Formula; Space group; Functional; Remark; Result
RbKSb2S4; C2; r2SCAN+SOC; -; volume of the unit cell (16 atoms) 505.4 Å³
monoclinic O7 Sb2 Sr2; C2/m, monoclinic; HSE06; -; "conventional cell volume 396.8 Å³; number of atoms in the cell 22"
zinc-blende ZnS; -; PBEsol; -; "unit cell volume 153.2 Å³; number of atoms in the cell 8; volume per atom 19.15 Å³"
RhCoInAl; F-43m; LDA; -; "volume of the unit cell 218.3 Å³; number of formula units Z 4"
tetragonal Co1 Fe2 Mn1 Ni2; P4/mmm, tetragonal; PBEsol; -; unit-cell volume (Z = 1) 63.08 Å³
monoclinic Mn2 O3; C2/c, monoclinic; r2SCAN+U; -; "volume of the conventional unit cell 207.6 Å³; number of formula units Z 4"
tetragonal Al1 Fe3; I4/mmm, tetragonal; SevenNet-0 (machine-learned potential); -; unit cell volume (Z = 4) 189.1 Å³
Y2Pt2Ag; Immm; BEEF-vdW; doubtful: it relaxed to a cell whose proportions differ from the given one's by over 8%; unit-cell volume (Z = 2) 220.3 Å³
orthorhombic Ca1 Cu1 Zn4; Cmmm, orthorhombic; PET-MAD-S 1.6 (machine-learned potential); -; unit cell volume (Z = 2) 197.6 Å³
trigonal Na1 O5 Sc1 Zn3; P3m1, trigonal; HSE06; -; cell volume (10 atoms) 118.5 Å³
orthorhombic Al1 F5 Fe1; Immm, orthorhombic; r2SCAN+U; -; "unit cell volume 165.3 Å³; number of atoms in the cell 14; volume per atom 11.81 Å³"
trigonal Bi2 Pt1; P31m, trigonal; r2SCAN; -; "volume of the conventional unit cell (Z = 3) 241.5 Å³; volume per atom 26.83 Å³"
HfTiCr6C4N4; P-1; HSE06; -; "volume of the conventional unit cell 140.4 Å³; number of formula units Z 1"
tetragonal Ca1 In1 O1 Sr2; P4/mmm, tetragonal; HSE12s; -; "volume of the unit cell 133.2 Å³; number of atoms in the cell 5"
rhombohedral As4 Hg1 In4 Se1; R3m, rhombohedral; HISS; -; unit cell volume (hexagonal axes, 30 atoms) 841.8 Å³
orthorhombic Cd1 Cs1 K1 Mg1 Sb2; Pmm2, orthorhombic; PBEsol+D3(BJ); -; "cell volume 188.8 Å³; number of atoms in the cell 6; volume per atom 31.47 Å³"
PdCo3Ni4Ge4; P3m1; MACE-MPA-0 (machine-learned potential); -; "cell volume V 150.0 Å³; number of atoms in the cell 12"
monoclinic Ag1 Cu2 Sn1; Pm, monoclinic; PBE+D3(BJ); -; "cell volume 126.1 Å³; number of atoms in the cell 8"
tetragonal Au1 Cu1 In6 Pd8; I4/mmm, tetragonal; SevenNet-l3i5 (machine-learned potential); -; "volume of the unit cell 556.0 Å³; number of atoms in the cell 32; volume per atom 17.38 Å³"
tetragonal Cu1 Rh2 Y3; P4/mmm, tetragonal; r2SCAN; -; volume of the conventional unit cell (Z = 1) 121.6 Å³
triclinic Al4 Ga1 In2 O12 Sc1; P1, triclinic; SevenNet-0 (machine-learned potential); -; "unit cell volume 227.5 Å³; number of atoms in the cell 20"
tetragonal Co4 Mo1 Ta5; P4/mmm, tetragonal; rev-vdW-DF2; -; "volume of the conventional unit cell 145.4 Å³; number of atoms in the cell 10"
tetragonal Cr2 V3; I4/mmm, tetragonal; r2SCAN; -; "unit-cell volume 126.4 Å³; number of formula units Z 2"
tetragonal Hf5 Rh1 Sb2; I4/mcm, tetragonal; LDA; -; cell volume V (Z = 4) 630.4 Å³